compound & space group & functional & pressure dependence ∂νi/∂P of the highest-frequency vibration [cm-1/GPa] & Grüneisen constant of the highest-frequency vibration & γ_min for phonon modes with ω ≥ 50 cm-1 & B [GPa] \\
\hline
ZnMg₃O₄ & P4/mmm, No. 123 & r2SCAN & 3.3 & 0.92 & 0.43 & 173 \\
InPS₄ & I-4, No. 82 & r2SCAN & 6.8 & 0.27 & 0.15 & 21 \\